Calculated properties

formula & symmetry & theory & calculated band gap [eV] \\
\hline
Ni$_{5}$Pt$_{6}$ & P1, No. 1 & HSE06 & 0.00 \\
KFe$_{2}$(PO$_{4}$)$_{2}$ & P2$_{1}$/c, No. 14 & HSE06 & 1.74 \\
ZnCu2GeS3Te & Aem2 & HSE06 & 0.68 \\
Au$_{3}$Bi & Pmmn, No. 59 & HSE06 & 0.00 \\